| formula | functional | remark | calculated E_g excluding tail states [eV] |
|---|---|---|---|
| amorphous Ge30As10Se60 | HSE | a learned potential made the glass | 2.255 |